Simulation summary

## BaSr2Al2Sn2 (Immm)
PBEsol + spin-orbit coupling results
ρa(300 K): 36 μΩ-cm
ρ (I ∥ b) at 300 K: 62 μΩ-cm
ρc(300 K): 370 μΩ-cm